Calculated properties

RbY(SeO3)Cl2 (010) surface (P-1), O-terminated, with Cl beneath, from the bulk band edges; HSE06; surface electron affinity 2.03 eV
RhVO4 (001) surface (Cmcm), terminated by half a plane of Rh, with O beneath, from the bulk band edges; HSE06; surface electron affinity 4.37 eV
YBiO4 (010) surface (C2/c), d_slab = 16.6 Å; LDA; surface electron affinity 6.43 eV
BeSiSb2 (I-42d), (001) surface, ending in half a plane of Sb over BeSi, from the bulk band edges; r2SCAN+rVV10; surface electron affinity 4.15 eV
PdF2-type MgF2 (100) surface, F-terminated, with Mg beneath, from the bulk band edges; HSE06; surface electron affinity 1.57 eV
SnGeSiO6 (11-20) surface (P312), d_slab = 4.8 Å; PBEsol; surface electron affinity 6.12 eV
SrErCuS3 (001) surface (Cmcm), terminated by half a plane of SrCuS, with S beneath, from the bulk band edges; HSE06 (remark: 4f levels left out); surface electron affinity 3.15 eV
Mo3S3SeTe2 (Cm), 2D sheet, 1 ML; rVV10 (remark: doubtful); surface electron affinity 3.70 eV
K2HfF6 (111) surface (Fm-3m), KF3-terminated, with Hf beneath, from the bulk band edges; r2SCAN; surface electron affinity 0.77 eV
Ba2YCu5S6 (10-1) surface (C2/m), Cu-terminated, with 2 S beneath, from the bulk band edges; r2SCAN; surface electron affinity 3.77 eV
Sr4Hf3SnO12 (001) surface (P-1), Sr2O2-terminated, with 2 O and 2 Hf beneath, from the bulk band edges; HSE06; surface electron affinity -0.84 eV
H5As3O10 (111) surface (P-1), H-terminated, with half a plane of O, half a plane of O and O beneath, from the bulk band edges; r2SCAN+rVV10; surface electron affinity 4.78 eV